According to r²SCAN, Na$_{2}$AgAlP$_{2}$ in Ibam has a volume of the conventional unit cell (24 atoms) of 470.4 Å³. At the MACE-MPA-0 (machine-learned potential) level, rock-salt scandium monoarsenide shows a volume of the conventional unit cell (Z = 4) of 165.6 Å³. At the r²SCAN level, MgAlGeN3 in P21 shows a volume of the conventional unit cell (Z = 4) of 269.8 Å³. At the GGA-PBEsol level, geikielite (MgTiO3) in R-3 shows a volume of the conventional unit cell (hexagonal axes) of 307.2 Å³ and a number of formula units Z of 6. At the r²SCAN level, CaAu2Ga5 in C2/m shows a volume of the conventional unit cell of 306.9 Å³, a number of formula units Z of 2 and a volume per atom of 19.18 Å³. At the r²SCAN level, CuGePS in R3m shows a volume of the conventional unit cell (hexagonal axes, 12 atoms) of 224.5 Å³. According to PET-OMat-S (machine-learned potential), Mg2SSe in R-3m has a volume of the conventional unit cell (hexagonal axes) of 232.0 Å³ and a number of atoms in the cell of 12. At the BEEF-vdW level, RuNiCu$_{2}$Al$_{4}$ in Pmmm shows a volume of the conventional unit cell (Z = 1) of 105.3 Å³. According to rev-vdW-DF2, Zr4SnS10 in C2/m has a volume of the conventional unit cell (30 atoms) of 679.9 Å³ and a volume per atom of 22.66 Å³. According to HISS+SOC, Ru$_{2}$RhAl$_{3}$ in Cmmm has a volume of the conventional unit cell of 155.5 Å³ and a number of formula units Z of 2. At the LDA level, C-type lanthanum sesquioxide shows a volume of the conventional unit cell of 1403 Å³ and a number of atoms in the cell of 80. At the r²SCAN level, CsNaThF$_{6}$ in Cc shows a volume of the conventional unit cell of 659.5 Å³ and a number of formula units Z of 4.